compound	case	method	G0W0 quasiparticle band gap (r2SCAN starting point) [eV]	smallest direct QP gap between same-spin bands from single-shot GW on r2SCAN [eV]	CBM exchange splitting ΔE$_{ex}$ (G₀W₀/r²SCAN) [eV]	valence band edge spin splitting (G0W0 on r2SCAN) [eV]
cubic cobaltosic oxide	start: r²SCAN	G0W0 from r²SCAN	1.92	1.95	0.00	0.00